Computed values

With r²SCAN+rVV10, we obtain for KCaLaCl6 (P-31c) a volume of the conventional unit cell (18 atoms) of 574.9 Å³ and a volume per atom of 31.94 Å³. With AFQMC, we obtain for CaBrF (F-43m) a unit-cell volume (Z = 4) of 266.2 Å³ and a volume per atom of 22.19 Å³. Calculations on tetragonal AgAu (P4/mmm, tetragonal) with PET-OMAD-S (machine-learned potential) yield a unit cell volume (2 atoms) of 33.51 Å³. With r2SCAN meta-GGA, we obtain for cubic BaNi$_3$Sb$_3$ (Pm$\bar{3}$, cubic) a unit cell volume of 332.5 Å³ and a number of formula units Z of 2. With DFT (PBEsol), we obtain for triclinic Ti$_8$CoRhAl$_6$ (P1, triclinic) a volume of the conventional unit cell of 245.5 Å³ and a number of atoms in the cell of 16. Calculations on tetragonal AuInSe$_2$ (I$\bar{4}$2m, tetragonal) with HSE06 hybrid DFT yield a unit cell volume of 476.0 Å³, a number of atoms in the cell of 16 and a volume per atom of 29.75 Å³. With r2SCAN meta-GGA, we obtain for rhombohedral Li$_5$Tl$_2$ (R$\bar{3}$m, rhombohedral) a cell volume (hexagonal axes, Z = 3) of 388.7 Å³. With PET-OMat-S (machine-learned potential), we obtain for B4Si4Ge4AsP3 (P-4) a unit cell volume (Z = 1) of 264.1 Å³ and a volume per atom of 16.51 Å³. With AM05, we obtain for rhombohedral Al$_2$NP (R3m, rhombohedral) a unit cell volume (hexagonal axes, 12 atoms) of 179.0 Å³. Calculations on TaMn (Pm-3m) with DFT (PBEsol) yield a volume of the conventional unit cell of 27.70 Å³ and a number of formula units Z of 1. Calculations on Sr3Mo2Se7 (I4/mmm) with r2SCAN meta-GGA yield a conventional cell volume (24 atoms) of 640.7 Å³. With Stillinger-Weber (force field), we obtain for orthorhombic Hg$_4$SeTe$_3$ (Pmm2, orthorhombic) a conventional cell volume of 257.9 Å³, a number of atoms in the cell of 8 and a volume per atom of 32.23 Å³. With r2SCAN meta-GGA, we obtain for rhombohedral YAgO$_2$ (R$\bar{3}$m, rhombohedral) a volume of the unit cell (hexagonal axes, Z = 3) of 197.9 Å³ and a volume per atom of 16.49 Å³. With r²SCAN+D3(BJ), we obtain for monoclinic Hf$_2$Zr$_3$Se$_{10}$ (C2/m, monoclinic) a unit cell volume of 762.5 Å³ and a number of atoms in the cell of 30. With PET-OMat-S (machine-learned potential), we obtain for TaPd2 (Immm) a unit-cell volume (Z = 2) of 95.40 Å³. Calculations on Ti2WC3 (P-3m1) with DFT (PBE) yield a unit cell volume (Z = 1) of 61.44 Å³ and a volume per atom of 10.24 Å³.